Calculated properties

Formula; Space group; Theory; Result
Cd2ZrSnO6; R3; r²SCAN; unit cell volume (hexagonal axes, Z = 3) 380.4 Å³
C16H20Mo6N6O22Zn; P-1, triclinic; r2SCAN+rVV10; "unit cell volume (Z = 1) 729.2 Å³; volume per atom 10.27 Å³"
SrLa2Cu2O6; I4/mmm; r²SCAN; "unit cell volume 293.5 Å³; number of formula units Z 2; volume per atom 13.34 Å³"
RuTiO3; R3c, rhombohedral; PBE; unit cell volume (hexagonal axes, 30 atoms) 312.1 Å³
CeB3; P4/mbm, tetragonal; PBE; unit cell volume (Z = 4) 195.7 Å³
In3FeCaO4; Cm, monoclinic; r²SCAN; unit cell volume (144 atoms) 2028 Å³
Ca3V5O12; R-3c; r2SCAN+U; "unit cell volume (hexagonal axes) 2873 Å³; number of atoms in the cell 240"
Nb2CaBaO6; P4/mmm, tetragonal; MACE-MPA-0 (machine-learned potential); "unit cell volume 137.1 Å³; number of atoms in the cell 10"
InAgSe2; R-3m, rhombohedral; r²SCAN; unit cell volume (hexagonal axes, 12 atoms) 270.9 Å³
SnKSb; P6_3mc, hexagonal; PBEsol; unit cell volume (Z = 2) 215.0 Å³
fcc Pd; -; MEAM (force field); "unit cell volume 58.82 Å³; number of atoms in the cell 4; volume per atom 14.71 Å³"
Hf4Fe2Ga5; P2/m; r²SCAN; unit cell volume (Z = 1) 187.6 Å³
ZnAgCaSi2; I-4m2, tetragonal; mBEEF; unit cell volume (Z = 2) 184.5 Å³
MgGeN2; I-42d, tetragonal; PET-OMAD-S+D3(BJ) (machine-learned potential); "unit cell volume 184.7 Å³; number of formula units Z 4"
C5H8O3; C2/c, monoclinic; r2SCAN+rVV10; "unit cell volume 522.9 Å³; number of formula units Z 4; volume per atom 8.170 Å³"
SrBa2SO6; Fm-3m, cubic; PET-MAD-S 1.6 (machine-learned potential); unit cell volume (Z = 4) 544.7 Å³
ZrSc2N3; C2/m, monoclinic; r²SCAN; unit cell volume (Z = 4) 278.2 Å³
InYS2; R-3m, rhombohedral; PBE; unit cell volume (hexagonal axes, 12 atoms) 311.9 Å³
Ga2SeS; C2/m, monoclinic; r2SCAN+D3(BJ); "unit cell volume 369.0 Å³; number of atoms in the cell 16; volume per atom 23.06 Å³"
MgLi2H4; P4_122, tetragonal; r2SCAN+rVV10; unit cell volume (Z = 4) 271.3 Å³
Cu2SrSe2; P-3m1, trigonal; MACE-MPA-0 (machine-learned potential); "unit cell volume 107.7 Å³; number of formula units Z 1"
Li5Mn2Fe3O10; P-1; r2SCAN+U; "unit cell volume 183.6 Å³; number of formula units Z 1"
Nb2Ba4O9; Cm, monoclinic; r²SCAN; "unit cell volume (Z = 2) 520.8 Å³; volume per atom 17.36 Å³"
B1 LaN; -; revPBE0; unit cell volume (8 atoms) 149.1 Å³
ZnSb2O6; P42/mnm; PBEsol; unit cell volume (18 atoms) 206.3 Å³
MgCu2-type Al2Lu; -; HSE06; unit cell volume (Z = 8) 468.2 Å³
MnCa4Se5; R-3m, rhombohedral; r2SCAN+rVV10; "unit cell volume (hexagonal axes) 735.3 Å³; number of atoms in the cell 30"
MoO2(OH); Cmc21; rev-vdW-DF2; unit cell volume (Z = 4) 210.8 Å³
MgSrLi2P2O8; P-3, trigonal; SevenNet-0 (machine-learned potential); "unit cell volume 155.0 Å³; number of formula units Z 1"
IrMnO4; Cmmm, orthorhombic; r2SCAN+rVV10; "unit cell volume 119.6 Å³; number of atoms in the cell 12"
IrCo6; Cmcm; PBEsol; "unit cell volume (28 atoms) 328.4 Å³; volume per atom 11.73 Å³"
Ta2YLaO8; P2, monoclinic; LDA; "unit cell volume (12 atoms) 150.4 Å³; volume per atom 12.53 Å³"